r2SCAN run on Ba₂AlGeP (P2₁/m) finished: unit cell volume (10 atoms) = 306.4 Å³
r²SCAN+rVV10 run on HgSe4 (P3121) finished: conventional cell volume (Z = 3) = 396.4 Å³
r²SCAN+rVV10 run on ScSb₃Te₆ (P2₁/m) finished: cell volume V (Z = 2) = 648.6 Å³
PET-MAD-S 1.6 (machine-learned potential) run on LaAl₂B₂ (P3̄m1) finished: cell volume V (5 atoms) = 81.33 Å³
r2SCAN run on HfZr₂TiO₈ (P1̄) finished: unit cell volume (24 atoms) = 257.0 Å³, volume per atom = 10.71 Å³
r2SCAN run on Zr₃Fe (Immm) finished: cell volume = 159.7 Å³, number of atoms in the cell = 8
r2SCAN run on AcRh₃Sn₂ (P6/mmm) finished: volume of the conventional unit cell (6 atoms) = 123.9 Å³, volume per atom = 20.65 Å³
r2SCAN run on Hf6FeRu5 (Immm) finished: volume of the unit cell (24 atoms) = 399.8 Å³
r2SCAN run on ScHfIr₈ (P4/m) finished: cell volume V = 151.5 Å³, number of formula units Z = 1
RPBE run on CaF2-type CoSi₂ finished: volume of the unit cell (Z = 4) = 156.6 Å³
PBEsol run on Ba2SrCaP2O (Immm) finished: conventional cell volume (Z = 2) = 368.2 Å³
PET-OMat-S (machine-learned potential) run on Hf2CN (C2/m) finished: unit cell volume (Z = 4) = 193.8 Å³
r2SCAN run on LiY (P2₁/m) finished: cell volume = 1096 Å³, number of formula units Z = 20
r²SCAN+rVV10 run on KYZnSe₃ (Cmcm) finished: cell volume (Z = 4) = 642.0 Å³
HISS+SOC run on BaTaO₃ (P4/mmm) finished: volume of the conventional unit cell = 67.42 Å³, number of formula units Z = 1
PBEsol run on InAlN₂ (P3m1) finished: volume of the unit cell = 51.66 Å³, number of atoms in the cell = 4, volume per atom = 12.91 Å³